- sanbornite (BaSi2O5), substitutional phosphorus on the silicon site (P_Si), under the most favorable growth conditions for the defect: r2SCAN with HSE06 band edges ΔEf(q = +1) with the Fermi energy at the VBM -2.70 eV, ΔEf(q = -1) with the Fermi energy at the VBM 7.56 eV
- C16H12K2O6 (space group P21/c), Cl on O's site, site 4e at 0.08 0.66 0.32, in equilibrium with the phases into which the crystal would decompose: r2SCAN+rVV10 with HSE06 band edges ΔEf(q = 0) with the Fermi energy at the VBM 3.13 eV, ΔEf(q = -1) with the Fermi energy at the VBM 7.75 eV
- Mg2NbN3 (space group C2/c), substitutional lithium on the magnesium site (Li_Mg), under the most favorable growth conditions for the defect: r2SCAN with HSE06 band edges ΔEf(q = 0) with the Fermi energy at the VBM 2.08 eV, ΔEf(q = -1) with the Fermi energy at the VBM 2.10 eV
- C10H8N6Se2Zn (space group Cmce), O on N's site, site 8f at 0 0.1 0.86, in equilibrium with the phases into which the crystal would decompose: r2SCAN+rVV10 with HSE06 band edges ΔEf(q = +1) with the Fermi energy at the VBM -0.18 eV, ΔEf(q = 0) with the Fermi energy at the VBM 1.92 eV